Calculations on PbSO3 in Pnma with r2SCAN meta-GGA yield a cell volume of 296.8 Å³, a number of formula units Z of 4 and a volume per atom of 14.84 Å³.
Calculations on ZrNiAs in P63/mmc with MS-PBEl yield a unit cell volume (6 atoms) of 95.42 Å³ and a volume per atom of 15.90 Å³.